First-principles data

Task: estimate the r²SCAN result for Cd1 Hg1 Se1 Te1 (No. 8).
Answer: E_f -0.42 eV/atom

Q: What does HSE give for B1 Ta1 (No. 63) ((001)-plane biaxial strain: +1.6%)?
A: The lowest zone-centre optic mode frequency (negative when imaginary) is 156.8 1/cm.

Task: estimate the r2SCAN+rVV10 result for Ca1 P4 Th3 (201) (No. 65).
Answer: surface energy γ 1.00 J/m^2

Task: estimate the r2SCAN+rVV10 result for Ba2AtBr3 (P-4m2).
Answer: energy offset between the first and second valence bands 0.00 eV

Q: What does r²SCAN give for Ti3Mn2Fe (P4/mmm) (+3% biaxial strain in the (001) plane, other dimensions held) (remark: doubtful)?
A: The calculated E_g is 0.00 eV.

Q: What does r2SCAN + spin-orbit coupling give for conduction electrons in Ba1 O3 Ti1 (No. 20)?
A: The (PF/τ)_max (600 K) is 14 ×10¹⁰ W/(m K² s) and the (PF/τ)_max (900 K) is 27 ×10¹⁰ W/(m K² s).

Task: estimate the r2SCAN+rVV10 result for Ge1 Rh1 S3 (No. 11).
Answer: elastic stiffness C44 9.6 GPa, elastic stiffness C55 11.1 GPa, elastic stiffness C66 58.4 GPa, elastic stiffness C15 -1.8 GPa, elastic stiffness C25 4.6 GPa and elastic stiffness C35 0.1 GPa

Task: estimate the r2SCAN+U+rVV10 result for Cl8 Ga2 Mn1 (No. 7).
Answer: nearest-neighbour bond length d(Ga–Cl) 2.11 Å and nearest-neighbour bond length d(Mn–Cl) 2.52 Å